MACE-MPA-0 (machine-learned potential) gives TiNaS₂ in R3̄m, No. 166 a cell volume (hexagonal axes, 12 atoms) of 220.1 Å³ and a volume per atom of 18.34 Å³.
r²SCAN predicts that NbCoB2 in Pnma has a cell volume (16 atoms) of 153.4 Å³ and a volume per atom of 9.590 Å³.